Simulation summary

- Ta5B6 [Cmmm], partner: MgO(001): DFT (r2SCAN) work of adhesion to MgO(001) by r2SCAN 0.26 J/m²
- W7Mo [Im-3m]: DFT (r2SCAN) work of adhesion to MgO(001) by r2SCAN 0.52 J/m²